Computed values

| crystal | symmetry | case | theory | remark | result |
|---|---|---|---|---|---|
| hexagonal boron nitride | - | Br_i diffusion, q=-1 | r²SCAN | - | migration barrier (within the (0 0 1) plane) 0.17 eV |
| aluminum arsenide (AlAs) | - | Be_i diffusion, q=+2 | HSE | - | migration barrier (in all three dimensions) 0.95 eV |
| diamond-cubic carbon | - | interstitial vanadium diffusion, q=+1 | r²SCAN | - | migration barrier (in all three dimensions) 3.09 eV |
| rutile tin dioxide | - | vacancy-mediated tungsten diffusion on the tin sublattice, q=-2 | HSE | - | migration barrier (along [0 0 1]) 3.98 eV; top of the highest hop in which the guest moves 3.56 eV |
| bulk 2H-tungsten diselenide | - | Mn_i diffusion, q=+2, unpaired electrons: 5 | r²SCAN | this method missed its lab check | migration barrier (within the (0 0 1) plane) 0.80 eV |
| SiGe | - | Br migration by the interstitial mechanism, ordered zinc-blende, charge -1 | HSE | not checked against measurements | migration barrier (in all three dimensions) 1.40 eV |
| fluorite-type calcium fluoride | - | B_i diffusion, q=+3 | r²SCAN | 1 of the search's elastic bands or relaxations gave no result, which could hide a lower path; this method missed its lab check | migration barrier (in all three dimensions) 0.83 eV |
| chalcopyrite ZnGeP2 | I-42d | Zn migration by the vacancy mechanism, charge: 2, path: the easiest | r²SCAN on a learned potential's paths | - | migration barrier 1.52 eV |
| polar orthorhombic hafnium oxide | - | N_i diffusion, q=-3 | RPA+ on r²SCAN's orbitals | r2SCAN's barrier changed by -0.35 eV from the smaller supercell to the larger, so it may not be converged in the cell's size; this method missed its lab check | migration barrier (along [0 0 1]) 1.29 eV |
| NBBF (NaBe2(BO3)F2) | C2 | sodium diffusion via vacancies, ion charge: 1, path: the easiest | HSE06 on a learned potential's paths | - | migration barrier 0.70 eV |
| garnet YAG | - | Au_i diffusion, q=-1 | HSE | r2SCAN's barrier changed by +0.37 eV from the smaller supercell to the larger, so it may not be converged in the cell's size; In r2SCAN a form with the displaced host atom further from the guest, or the host further rearranged, lies up to 0.9 eV below the lowest compact form | migration barrier (in all three dimensions) 1.12 eV |
| bulk 2H-tungsten disulfide | - | P_i diffusion, q=-1 | HSE | - | migration barrier (within the (0 0 1) plane) 2.37 eV |
| zircon-type ZrSiO4 | - | F_i diffusion, q=+1 | CCSD(T) embedded in RPA+ | At the highest saddle the closed shell isn't the lowest electronic state; A doubles amplitude reaches 0.19, so one determinant may be a poor start; this method missed its lab check | migration barrier (along [0 1 0]) 2.12 eV |
| cadmium telluride (CdTe) | - | vacancy-mediated indium diffusion on the cadmium sublattice, q=-1 | r²SCAN | - | migration barrier (in all three dimensions) 1.29 eV; top of the highest hop in which the guest moves 1.29 eV |
| ordered crystalline IGZO | - | H_i diffusion, q=+1 | RPA+ on HSE06's orbitals | this method missed its lab check | migration barrier (along [0 1 0]) 0.45 eV |
| 413 MAX phase AlN3Ti4 | - | nitrogen diffusion via vacancies, path: the easiest | r²SCAN on a learned potential's paths | - | migration barrier 3.91 eV |